revPBE predicts that pyrite-type MnTe2 has a spin magnetic moment of Mn of 4.11 μB. When it is measured, the ordered moment is 5 μB (pyrite, for Mn).